Computed values

r2SCAN run on NaNpP2O7 (C2) finished: magnetic moment = 4.00 μB/formula unit
r2SCAN run on RbLiZn3O4 (Cm) finished: magnetic moment = 0.00 μB/formula unit
r2SCAN+rVV10 run on Sr6Sn2NF (Fm-3m) finished: magnetic moment = 0.00 μB/formula unit
PBEsol run on Fe10Ga5Sn (Immm) (remark: another spin order may be lower) finished: magnetic moment = 19.73 μB/formula unit
SCAN+rVV10 run on PrCu2B2 (Fmmm) (remark: another spin order may be lower) finished: magnetic moment = 1.92 μB/formula unit
rev-vdW-DF2 run on CuAsTe (P21/m) finished: magnetic moment = 0.00 μB/formula unit
r2SCAN run on Nb3VO8 (Pmmm) (remark: another spin order may be lower) finished: magnetic moment = 3.24 μB/formula unit
r2SCAN run on Y5Ni9Ga3 (P3m1) finished: magnetic moment = 0.00 μB/formula unit